Computed values

Compound	Symmetry	Method	Mobility of holes parallel to the basal plane at T = 300 K [cm²/(V s)]	c-axis μp at 300 K [cm²/(V s)]	Average μh in the strain plane at 300 K [cm²/(V s)]	Hole mobility perpendicular to the strained plane at 300 K [cm²/(V s)]	measured
2H-silicon carbide	P63mc, no. 186	PBEsol on HSE06 bands + SOC	141.4	120.6	141.4	120.6	SiC (4H, P63mc): hole mobility 120 cm²/(V s) (in the basal plane, 298 K), hole mobility 115 cm²/(V s) (along c, 298 K, light doping, 1e14 cm-3); SiC (phase not stated): hole mobility 40 cm²/(V s) (single crystal, 300 K)
wurtzite ZnS	P63mc	PBEsol on HSE06 bands + SOC	45.93	30.83	45.93	30.83	ZnS (cubic, F-43m): hole mobility 0.001 m²/(V s), or 10 cm²/(V s) (298 K); ZnS (phase not stated): hole mobility 10 cm²/(V s) (300 K, high-purity); ZnS (β, zincblende, F-43m): hole mobility 10 cm²/(V s)